compound & space group & case & method & result & experiment \\
\hline
Mg4 Ni1 O5 & R$\bar{3}$m & temperature: 300 & Boltzmann equation in PET-OMat, on a structure that the potential relaxed and DFT didn't & isotropic average of the lattice thermal conductivity κ$_l$ at 300 K from MLP-based BTE calculations 16.74 W/mK; mean phonon thermal conductivity κ$_{ph}$ at 300 K for isotopically pure material (Boltzmann transport, machine-learned force field) 18.34 W/mK; mean frequency-normalised phonon linewidth at 300 K from MLIP-based Boltzmann transport 1.11 %; four-phonon scattering fraction for heat-carrying phonons at 300 K (BTE, MLIP) 9.4 %; phonon mean free path at 50% cumulative lattice thermal conductivity at 300 K (BTE, machine-learning potential) 18.1 nm & - \\
O5 Sr2 Te1 & Pna2$_1$ & temperature: 300 & Boltzmann equation in PET-MAD, on a structure that the potential relaxed and DFT didn't & isotropic average of the lattice thermal conductivity κ$_l$ at 300 K from MLP-based BTE calculations 0.91 W/mK; mean phonon thermal conductivity κ$_{ph}$ at 300 K for isotopically pure material (Boltzmann transport, machine-learned force field) 0.91 W/mK; mean frequency-normalised phonon linewidth at 300 K from MLIP-based Boltzmann transport 6.16 %; κ$_C$/(κ$_P$ + κ$_C$) at 300 K (phonon BTE, ML potential) 50.23 %; four-phonon scattering fraction for heat-carrying phonons at 300 K (BTE, MLIP) 18.2 %; phonon mean free path at 50% cumulative lattice thermal conductivity at 300 K (BTE, machine-learning potential) 2.4 nm & - \\
Nowotny–Juza LiZnAs & - & temperature: 300 & Boltzmann equation in PET-MAD, on a structure that the potential relaxed and DFT didn't & isotropic average of the lattice thermal conductivity κ$_l$ at 300 K from MLP-based BTE calculations 6.48 W/mK; highest principal lattice thermal conductivity at 300 K from the Peierls–Boltzmann equation with a machine-learned force field 6.48 W/mK; smallest eigenvalue of κ$_{lat}$ (ML potential, phonon BTE, T = 300 K) 6.48 W/mK; κ$_{ph}$ anisotropy ratio (max/min, 300 K, MLFF + BTE) 1.00; mean phonon thermal conductivity κ$_{ph}$ at 300 K for isotopically pure material (Boltzmann transport, machine-learned force field) 6.67 W/mK; mean frequency-normalised phonon linewidth at 300 K from MLIP-based Boltzmann transport 1.39 % & - \\
ordered In$_{0.2}$Al$_{0.8}$N & I$\bar{4}$ & temperature: 300 & Boltzmann equation in PET-MAD, on a structure that the potential relaxed and DFT didn't & isotropic average of the lattice thermal conductivity κ$_l$ at 300 K from MLP-based BTE calculations 71.23 W/mK; highest principal lattice thermal conductivity at 300 K from the Peierls–Boltzmann equation with a machine-learned force field 72.88 W/mK; smallest eigenvalue of κ$_{lat}$ (ML potential, phonon BTE, T = 300 K) 67.91 W/mK; κ$_{ph}$ anisotropy ratio (max/min, 300 K, MLFF + BTE) 1.07; mean phonon thermal conductivity κ$_{ph}$ at 300 K for isotopically pure material (Boltzmann transport, machine-learned force field) 71.43 W/mK; mean frequency-normalised phonon linewidth at 300 K from MLIP-based Boltzmann transport 0.30 % & - \\
Cd1 P2 Sn1 & P$\bar{4}$m2 & temperature: 300 & Boltzmann equation in PET-MAD, on a structure that the potential relaxed and DFT didn't & isotropic average of the lattice thermal conductivity κ$_l$ at 300 K from MLP-based BTE calculations 20.98 W/mK; highest principal lattice thermal conductivity at 300 K from the Peierls–Boltzmann equation with a machine-learned force field 21.46 W/mK; smallest eigenvalue of κ$_{lat}$ (ML potential, phonon BTE, T = 300 K) 20.04 W/mK; κ$_{ph}$ anisotropy ratio (max/min, 300 K, MLFF + BTE) 1.07; mean phonon thermal conductivity κ$_{ph}$ at 300 K for isotopically pure material (Boltzmann transport, machine-learned force field) 22.50 W/mK; mean frequency-normalised phonon linewidth at 300 K from MLIP-based Boltzmann transport 0.45 % & Cd1 P2 Sn1 (chalcopyrite, I-42d): thermal conductivity = 14 W/(m K) (300 K) \\